DFT results

## orthorhombic SnSi2 (Imma)
GFN1-xTB (tight binding) results
volume of the conventional unit cell (Z = 4): 296.2 Å³
volume per atom: 24.68 Å³

## tetragonal PbCdNa2O4 (I-42m)
SevenNet-0 (machine-learned potential) results
volume of the conventional unit cell: 277.6 Å³
number of formula units Z: 2
volume per atom: 17.35 Å³

## orthorhombic SnPbSe2 (Pmm2)
PBE results
volume of the conventional unit cell: 117.1 Å³
number of atoms in the cell: 4

## monoclinic Tl3HSe2O8 (C2/m)
r2SCAN results
volume of the conventional unit cell: 471.0 Å³
number of formula units Z: 2

## monoclinic Nb2ZrHfS8 (C2/m)
PET-OMAD-S (machine-learned potential) results
volume of the conventional unit cell (24 atoms): 485.2 Å³
volume per atom: 20.22 Å³

## rhombohedral AlZnSbSe (R3m)
Hartree-Fock results
volume of the conventional unit cell (hexagonal axes, 12 atoms): 334.2 Å³
volume per atom: 27.85 Å³

## cubic Ir4Zr3HfAs4 (P-43m)
AM05 results
volume of the conventional unit cell (12 atoms): 224.1 Å³
volume per atom: 18.67 Å³

## trigonal Co3SiGe2 (P-3m1)
r2SCAN results
remark: doubtful
volume of the conventional unit cell: 70.01 Å³
number of formula units Z: 1